Simulation summary

Crystal	Space group	Theory	Result
wurtzite BP	P6_3mc	PET-OMat-S (machine-learned potential)	volume of the unit cell 47.09 Å³; number of atoms in the cell 4
strontium tin hafnium oxide SrSnHf2O6	P4/mmm	MS2	volume of the unit cell 137.6 Å³; number of formula units Z 1